First-principles data

Task: estimate the r²SCAN result for Ca$_{4}$AgGa$_{3}$ [Pmm2].
Answer: computed band gap 0.0 eV

Q: What does WC give for La$_{2}$Pd$_{2}$Ge [Immm]?
A: The computed band gap is 0.0 eV.

Task: estimate the rev-vdW-DF2 result for ZnGeS2 [R3m] (keeping the ZnGeSe2 lattice).
Answer: computed band gap 1.2 eV

Task: estimate the r2SCAN+D4 result for In$_{3}$GaSe$_{3}$S [R3m] (sheared by +4.5% between the [1$\bar{1}$00] and [0001] axes).
Answer: computed band gap 0.9 eV